Task: estimate the r²SCAN-L result for Tl$_4$HClBr$_2$ [P2/m, No. 10] (on the lattice of Cs4HClBr2) (remark: doubtful).
Answer: harmonic average of the effective mass of holes over crystal directions 2.147 m_e

Q: What does DFT (r2SCAN) give for PbBi2TeO8 [Cmmm]?
A: The principal component of the electric field gradient at the tellurium site is 5.40 ×10²¹ V/m² and the asymmetry parameter η of the Te EFG tensor is 0.14.

Task: estimate the HSE06 + SOC result for ScTaCo2Sb2 [Pmn21, orthorhombic].
Answer: undoped a-axis Seebeck coefficient at 600 K 473 μV K⁻¹, undoped a-axis Seebeck coefficient at 900 K 219 μV K⁻¹, thermoelectric power of the undoped crystal parallel to the b axis at 600 K -943 μV K⁻¹, thermoelectric power of the undoped crystal parallel to the b axis at 900 K -496 μV K⁻¹, c-axis Seebeck coefficient α$_c$ (undoped, T = 600 K) -161 μV K⁻¹ and c-axis Seebeck coefficient α$_c$ (undoped, T = 900 K) -205 μV K⁻¹

Task: estimate the DFT (r2SCAN) result for Hf2SnC MAX phase [P63/mmc].
Answer: volume 17.3 Å^3/atom

Q: What does DFT (r2SCAN) give for Li8CeO6 [R-3] (remark: without LO-TO splitting)?
A: The highest Γ-point phonon frequency is 640 cm-1.

Task: estimate the PET-OMAD-S (machine-learned potential) result for Rh$_3$ScY$_2$ [P4/mmm, No. 123].
Answer: volume 18.2 Å^3/atom

Q: What does DFT (r2SCAN) give for ScMgHf2N [P4/mmm]?
A: The unscreened intraband plasma energy is 4.05 eV, the minimum unscreened ħω_p over polarizations is 3.97 eV, the solar absorptivity of the opaque material is 49 %, the daylight transmission at 10 nm thickness is 26 % and the hyperbolic bandwidth is 0.00 eV.

Q: What does hybrid DFT (HSE06) give for FeRhP6 [C2/m]?
A: The maximum absolute site-projected moment within Fe spheres is 1.15 μ_B.

Q: What does DFT (r2SCAN) give for GaYLa [Pnma, No. 62]?
A: The maximum ρλ over the transport axes is 73.6 ×10⁻¹⁶ Ω m² and the spin polarization of the current is 70 %.

Q: What does r²SCAN+rVV10 give for Bi$_4$NiLa$_2$ [P-4m2, No. 115]?
A: The C11 is 110 GPa, the C12 is 62.9 GPa, the C13 is 34.8 GPa, the C33 is 89.5 GPa, the C44 is 26.5 GPa and the C66 is 52.1 GPa.

Task: estimate the r²SCAN+SOC result for IrRhPt10 [C2/m] (+4.5% biaxial strain in the (001) plane).
Answer: density of states within about 0.4 eV of the Fermi energy 1.401 states/eV per atom

Task: estimate the hybrid DFT (HSE06) result for Rb$_3$O$_4$F(110) surface [I4/mmm, No. 139] (11.4 Å film).
Answer: surface ionization potential (IP) 4.04 eV

Task: estimate the DFT (r2SCAN) result for RbNdBeF6 [P21/m].
Answer: electron effective mass m* 0.83 m_e

Task: estimate the DFT (r2SCAN) result for Mg2Rh5BeB2 [P4/mbm] (remark: metallic, and in good metals electrons carry most of the heat).
Answer: Pugh's ductility index (B/G) 2.05, v$_l$ 6.33 km s⁻¹, v$_t$ 3.44 km s⁻¹, average sound velocity 3.84 km s⁻¹, Debye temperature (Θ$_D$) 499 K and glass limit of κ$_{lat}$ 1.4 W/(m·K)

Task: estimate the DFT (r2SCAN) result for GaZnPtPd [F-43m, No. 216].
Answer: density of states at the Fermi level with spin-orbit coupling 0.37 per eV per atom

Q: What does DFT (r2SCAN) give for InCuZr [Cmcm, No. 63]?
A: The C11 is 184 GPa, the C12 is 96.1 GPa, the C13 is 69.3 GPa, the C22 is 151 GPa, the C23 is 98.2 GPa and the C33 is 183 GPa.